Simulation summary

A dilute In solute in FeB-type hafnium monoboride was studied in DFT (r2SCAN), where its E_sol(In) equals 2.72 eV, its solution enthalpy ΔH_sol of In at the solid solubility limit equals 3.46 eV and its change in crystal volume on incorporating a single indium impurity equals -0.1 Å3.